Simulation summary

- Sr$_{2}$Pa(SH)S$_{4}$ (space group No. 36): r2SCAN Pugh's ratio B/G 1.77, longitudinal speed of sound 3.97 km/s, transverse acoustic velocity 2.26 km/s, average speed of sound 2.51 km/s, characteristic Debye temperature Θ 260 K, minimum lattice thermal conductivity 0.57 W/(m K)
- Ge5O8 (space group P21/c): HSE06 calculated smallest valence-to-conduction band separation at the same k-point 3.41 eV